We ran r²SCAN+rVV10 on C24H22Br6N4O2Pt [P-1] and found that its conduction-band density-of-states effective mass is 5.4 mₑ, its effective density of states in the conduction band at 300 K is 3.2e+20 cm^-3, its energy separation between the two lowest conduction bands is 0.02 eV, its hole mass is 17 mₑ, its hole DOS effective mass is 13 mₑ and its 300 K effective density of valence-band states N_V is 1.1e+21 cm^-3.
We ran r2SCAN meta-GGA on Ti2SiB2 [P63/mmc] and found that its net spin moment is 0.0 μB per atom.
When Y4Ni2Ag5 [P2/m] is calculated with r2SCAN meta-GGA, the shortest Ni–Ni bond length is 2.46 Å, the nearest-neighbour bond length d(Ni–Ag) is 2.73 Å, the nearest-neighbour bond length d(Y–Ni) is 2.74 Å and the shortest Ag–Ag bond length is 2.83 Å.
When MgHf2Ir2 [P4/mbm] is calculated with r2SCAN meta-GGA, the σ_abs/V for a small spherical nanoparticle in water at λ = 400–700 nm is 13 μm²/μm³ and the σ_abs/V for a small spherical nanoparticle in water at λ = 700–1350 nm is 7.9 μm²/μm³.
When magnesium aluminium oxide spinel(110) (terminated by a half layer of Al over O, from the bulk band edges) is calculated with HSE06 hybrid DFT, the E_vac − E_CBM is 0.8 eV.
We ran r²SCAN+rVV10 on tungsten sulfide selenide [P-3m1] and found that its formation energy from the elements is -0.8 eV per atom.
When Sc3GaO6 [Cmc21] (calculated at 300 K) is calculated with r2SCAN meta-GGA, the third-order anharmonic force in classically sampled thermal configurations as a percent of the harmonic force is 15, the percentage share of four-phonon interactions in the scattering of heat-conducting phonons is 6 and the tunnelling contribution as a percentage of thermal conductivity is 15.
When Ba3LaB24 [P4/mmm] is calculated with r2SCAN meta-GGA, the formation energy from the elements is -0.5 eV per atom.
When amorphous silicon-boron-nitrogen-hydrogen (15 at.% Si, 17 at.% B, 38 at.% N and 30 at.% H, 1.950 g/cc) is calculated with r²SCAN+rVV10 (remark: a learned potential made the glass), the harmonic heat capacity at 500 K is 1.36 J/g·K and the harmonic heat capacity at 600 K is 1.50 J/g·K.
When GaAlP2 [I-42d] (+1.5% biaxial strain in the (001) plane) is calculated with PBEsol on HSE06 bands + spin-orbit coupling, the electron mobility (directional average, 300 K) is 436.2 cm2/V·s, the electron mobility (strain-plane average, 300 K) is 582.0 cm2/V·s, the μ_n (300 K, normal to strain plane) is 144.6 cm2/V·s, the one-third of the trace of the hole mobility tensor at 300 K is 292.7 cm2/V·s, the ⟨μ_h⟩ in the strained plane (300 K) is 253.8 cm2/V·s and the 300 K hole mobility in the direction normal to the strained plane is 370.6 cm2/V·s.
When AgInTeSe(0001) [R3m] (terminated by Ag over Te and, on the other side, terminated by Se over In) is calculated with r²SCAN+rVV10, the mean specific surface energy is 0.27 J m-2 and the half the trace of the mean surface stress tensor (tensile positive) is -0.5 N/m.
We ran BLYP on LiIn [Fd-3m] and found that its formation energy from the elements is -0.3 eV per atom.